Calculated properties

## C12H8FN3 in P-1
r²SCAN+rVV10 shifted to the HSE06 gap results
optical absorption edge at 1 μm⁻¹ (direct transitions only): 3.26 eV
calculated excess of the optical onset over the energy gap: 0.03 eV
optical absorption edge at 10 μm⁻¹ (direct transitions only): 3.50 eV
direct optical absorption coefficient α at λ = 589 nm: 0.00 per μm
ideal solar cell efficiency η (thickness L = 0.5 μm, direct absorption): 2.4 %